With HSE06 hybrid DFT, we obtain for Rb2KUCl6 (C2/m) a largest magnitude of the magnetisation integrated over one U-centred atomic sphere of 2.72 μ_B.
With HSE06 hybrid DFT, we obtain for CeNiBr6 (P-31m) a largest magnitude of the magnetisation integrated over one Ni-centred atomic sphere of 1.63 μ_B.
With HSE06 hybrid DFT, we obtain for SrOsO4 (Pbcm) a largest magnitude of the magnetisation integrated over one Os-centred atomic sphere of 0.77 μ_B and a largest magnitude of the magnetisation integrated over one O-centred atomic sphere of 0.11 μ_B.
Calculations on Mn2ZrF8 (I-4) with HSE06 hybrid DFT yield a largest magnitude of the magnetisation integrated over one Mn-centred atomic sphere of 4.23 μ_B.
Calculations on Ag2FeBr4 (I-42m) with HSE06 hybrid DFT yield a largest magnitude of the magnetisation integrated over one Fe-centred atomic sphere of 3.56 μ_B.
Calculations on CaLaFeO4 (C2221) with HSE06 hybrid DFT yield a largest magnitude of the magnetisation integrated over one Fe-centred atomic sphere of 3.91 μ_B and a largest magnitude of the magnetisation integrated over one O-centred atomic sphere of 0.12 μ_B.
Calculations on MgTi3V5O16 (P1) with HSE06 hybrid DFT yield a largest magnitude of the magnetisation integrated over one V-centred atomic sphere of 1.49 μ_B.
Calculations on La4PtBr5 (P-1) with HSE06 hybrid DFT yield a largest magnitude of the magnetisation integrated over one La-centred atomic sphere of 0.21 μ_B.
Calculations on ZnNi2F6 (P42/mnm) with HSE06 hybrid DFT yield a largest magnitude of the magnetisation integrated over one Ni-centred atomic sphere of 1.76 μ_B.
Calculations on FeGaIrO6 (P-31c) with HSE06 hybrid DFT yield a largest magnitude of the magnetisation integrated over one Fe-centred atomic sphere of 4.07 μ_B, a largest magnitude of the magnetisation integrated over one Ir-centred atomic sphere of 1.12 μ_B and a largest magnitude of the magnetisation integrated over one O-centred atomic sphere of 0.22 μ_B.
Calculations on MgNiCl4 (Imma) with HSE06 hybrid DFT yield a largest magnitude of the magnetisation integrated over one Ni-centred atomic sphere of 1.69 μ_B.
Calculations on Ba3Cr2O8 (C2) with HSE06 hybrid DFT yield a largest magnitude of the magnetisation integrated over one Cr-centred atomic sphere of 0.77 μ_B.
Calculations on KMn2O(HPO4)(PO4) (P21/m) with HSE06 hybrid DFT yield a largest magnitude of the magnetisation integrated over one Mn-centred atomic sphere of 3.38 μ_B.
Calculations on RuNb3S6 (P6322) with HSE06 hybrid DFT yield a largest magnitude of the magnetisation integrated over one Ru-centred atomic sphere of 0.35 μ_B.
Calculations on BaMnO(BO3) (Pnma) with HSE06 hybrid DFT yield a largest magnitude of the magnetisation integrated over one Mn-centred atomic sphere of 3.28 μ_B.